PBEsol run on orthorhombic Nb3C (space group Cmcm) finished: formation enthalpy = -0.17 eV/atom
r²SCAN run on monoclinic ZrSnS2Se2 (space group Pm) (remark: doubtful: it includes the strain energy of another functional's geometry) finished: formation enthalpy = -1.01 eV/atom
rVV10 run on Ca2In2S5 (space group P-3m1) finished: formation enthalpy = -1.41 eV/atom
r²SCAN run on tetragonal PbHg2F8 (space group I-42m) finished: formation enthalpy = -1.81 eV/atom
r²SCAN run on monoclinic In8GaPb2 (space group C2/m) finished: formation enthalpy = 0.03 eV/atom
r2SCAN+D3(BJ)-ATM run on Ga3AlP2Sb2 (space group Amm2) (remark: doubtful: it includes the strain energy of another functional's geometry) finished: formation enthalpy = -0.32 eV/atom
r²SCAN run on Cs2DyNp3O12 (space group R-3m) finished: formation enthalpy = -2.96 eV/atom
r2SCAN+U run on Cu2CoFe3(PO4)6 (space group R3) finished: formation enthalpy = -1.93 eV/atom
r²SCAN run on monoclinic BaPAs (space group P21/m) finished: formation enthalpy = -0.89 eV/atom
MS-B86bl run on cubic ZrCoPtZn (space group F-43m) finished: formation enthalpy = -0.65 eV/atom
r2SCAN+rVV10 run on monoclinic Ba8Ni2Rh (space group C2/m) finished: formation enthalpy = 0.01 eV/atom
rVV10 run on rhombohedral Ge2S3 (space group R-3) finished: formation enthalpy = -0.26 eV/atom